Calculated properties

Within BLYP, MgNScY₂ (#123) is found to have a wavenumber of the lowest-lying optical phonon at the Brillouin zone centre (negative if imaginary) of 109.6 cm^-1.

Bi₂VY₆ (#189) was studied in r2SCAN+rVV10, where its d_NN(Y–V) equals 2.97 Å and its d_NN(Y–Bi) equals 3.23 Å.

Within r²SCAN, GaLaNi₂ (#51) is found to have a V_zz(La) of -1.71 ×10²¹ V/m², a lanthanum electric field gradient (EFG) asymmetry parameter of 0.30, a La quadrupolar coupling constant C_Q (absolute value) of 8.53 MHz, a highest ν_NQR(La) of 1.81 MHz, a V_zz(Ga) of 4.70 ×10²¹ V/m² and a gallium electric field gradient (EFG) asymmetry parameter of 0.39.

C20H10F2N2O2 (P-1) was studied in HSE, where its computed electronic band gap equals 3.75 eV.

Within r2SCAN with spin–orbit coupling, AlSSi (#166) (remark: The undoped crystal's own electrons and holes change the coefficient by 10 μV/K or more up to 10¹⁸ per cm³ at 900 K, and the second set's often at heavier doping and lower temperature too. Those values hang on the gap, and on giving electrons and holes the same relaxation time. r2SCAN usually makes a gap too narrow. HSE06 gives these bands a gap of 1.47 eV) is found to have an undoped electrical conductivity over relaxation time at 600 K of 0.00025 ×10¹⁸ per Ω m s and an undoped electrical conductivity over relaxation time at 900 K of 0.015 ×10¹⁸ per Ω m s.

A substitutional chlorine impurity at the oxygen site in Al₄O₈Si (#12) (Wyckoff position 4i (0.36, 0, 0.54)) was studied in r2SCAN with HSE06 band edges, where its number of unpaired electrons in the +1 charge state equals 0.00, its number of unpaired electrons in the 0 charge state equals 1 and its number of unpaired electrons in the -1 charge state equals 0.00.

Ag₃NbSe₂Te₂ (#35) was studied in r2SCAN and r2SCAN+rVV10, where its static k value equals 6.8.

Within GGA-PBEsol, ZnSiO3 (R3c) (remark: doubtful) is found to have an isotropic average of the lattice thermal conductivity tensor at room temperature of 10.45 W/m·K, a c-axis phonon thermal conductivity κ_ph at room temperature of 10.73 W/m·K and an average κ_L at room temperature (isotopically pure) of 10.65 W/m·K.

Within r²SCAN, a neutral fluorine vacancy in F₄O₂Rb₂Te (#87) (36-site supercell) is found to have a total spin moment per cell of 1 μB and a maximum atom-resolved spin moment of 0.302 μB.

Within r²SCAN, a (100) slab of BeCd₄S₅ (#82) (Cd termination above S) is found to have an out-of-plane displacement of outer cadmium atoms (positive away from the slab centre) of -0.93 Å.

Within HSE06 with spin–orbit coupling, electrons as charge carriers in AgGaMgSe₃ (#8) is found to have a Seebeck coefficient S at T = 900 K and doping concentration 1e+18 cm⁻³ of -415 μV K⁻¹, a Seebeck coefficient S at T = 900 K and doping concentration 1e+19 cm⁻³ of -226 μV K⁻¹ and a Seebeck coefficient S at T = 900 K and doping concentration 1e+20 cm⁻³ of -97 μV K⁻¹.

AlCo₂Ir₂Ti₂Zn (#115) was studied in r²SCAN, where its density of states at the Fermi energy including spin-orbit interaction equals 0.31 per eV per atom and its binding energy per atom relative to free atoms (SOC included) equals 5.27 eV per atom.

Y5MgIn3 (P63/mcm) was studied in r²SCAN, where its orbital-resolved DOS at E_F for Y 4d (eV⁻¹ per Y atom) equals 0.78, its orbital-resolved DOS at E_F for In 5s (eV⁻¹ per In atom) equals 0.012 and its orbital-resolved DOS at E_F for In 5p (eV⁻¹ per In atom) equals 0.23.

Within r²SCAN, AlIrTa (#107) is found to have a bare intraband plasma frequency ħω_p of 4.69 eV, a minimum principal-axis bare plasma energy ħω_p,min of 4.27 eV, a first (lowest) plasmon energy of 22.05 eV, a solar-weighted absorptance of an optically thick sample of 49 %, a fraction of daylight transmitted by a 10-nm-thick film of 22 % and a hyperbolic spectral bandwidth Δ(ħω) of 0.05 eV.

Within r²SCAN, AgLaNiP₂ (#129) is found to have a ΔH_f of -0.93 eV per atom.

Within r²SCAN, CdCrO₄ (#12) is found to have a ρ of 4.33 g/cm^3. In the lab, CdCrO4 (orthorhombic, Cmcm) shows a density of 4.5 g/cm³ (298 K).

Within r²SCAN, Al₅Fe₄W (#123) is found to have a ⟨V_Bader⟩(W) of 22.3 Å^3, a ⟨V_Bader⟩(Fe) of 16.3 Å^3 and a ⟨V_Bader⟩(Al) of 9.0 Å^3.

Within r2SCAN+U, F₁₂Tl₂V₃Zn (#12) is found to have a D(E_F) of 0.14 per eV per atom.

Within r²SCAN, Al₂AuIrTi₂ (#187) is found to have a volume dependence of the magnetic moment, ∂ln m/∂ln V of 2.05 and a modulus of hydrostatic compression of 155 GPa.

AuBiNa₂ (#63) was studied in r2SCAN+rVV10, where its computed direct gap E_g,dir with spin-orbit coupling included equals 0.30 eV.

Within r2SCAN+U, Cu₃F₁₂RhTl₂ (#12) is found to have an E_above_hull of 26 meV/atom, a ρ of 5.45 g/cm^3 and a spin-orbit-corrected formation energy per atom of -1.869 eV per atom.

the O-terminated diamond(100)/LaIr₅ interface was studied in r²SCAN, where its interface energy per unit area equals -1.69 J/m².

Within r2SCAN with HSE06 band edges, a substitutional barium impurity at the gallium site in GaN (remark: further charges may be stable) is found to have a number of unpaired electrons in the +1 charge state of 2, a number of unpaired electrons in the 0 charge state of 1 and a number of unpaired electrons in the -1 charge state of 0.00.

Within r2SCAN+rVV10, Na2TlSb (Fm-3m) is found to have a per-atom electron population of the occupied Tl(6s) states of 1.8, a barycentre of the filled part of the Tl 6s band referenced to the valence band edge E_v of -5.77 eV, a per-atom electron population of the occupied Tl(6p) states of 1.6, a per-atom electron population of the occupied Sb(5s) states of 1.7, a barycentre of the filled part of the Sb 5s band referenced to the valence band edge E_v of -8.11 eV and a per-atom electron population of the occupied Sb(5p) states of 4.1.

Within HSE, InIr₄La (#216) is found to have a computed electronic band gap of 0.00 eV.

Within PET-MAD-S 1.6 (machine-learned potential), AlGaTiZn (#47) (remark: without LO-TO splitting) is found to have an ω_max(Γ) of 334 cm^-1.

Within r²SCAN, CuPt₂Rh (#65) is found to have a ρ of 16.46 g/cm^3, an E_hull (compound itself excluded from the hull) of -4 meV/atom, a cohesive energy of the solid of 5.29 eV per atom and a density of states at the Fermi energy of 0.81 per eV per atom.

PScSe₄ (#4) was studied in HSE, where its computed electronic band gap equals 2.08 eV.

Within G0W0@r2SCAN, BaHfKNbO₆ (#216) is found to have a computed direct–fundamental quasiparticle gap difference (G₀W₀, electron–hole interaction neglected) of 0.00 eV.

Within r2SCAN+rVV10, InTe₈Zr₄ (#166) is found to have a shear modulus of 20.5 GPa, a Young's modulus (Y) of 47.7 GPa, a Poisson's ratio ν of 0.16, a ρ of 5.87 g/cm^3, a modulus of hydrostatic compression of 20.4 GPa and a universal elastic anisotropy (A_U) of 1.5.

Within r2SCAN+U, MoO₉Sr₃Ti₂ (#12) is found to have a ΔH_f of -3.18 eV per atom.

Within r2SCAN+rVV10, Y6PdTe2 (P-62m) is found to have a net spin magnetisation including spin-orbit coupling of 1.26 μB per formula unit.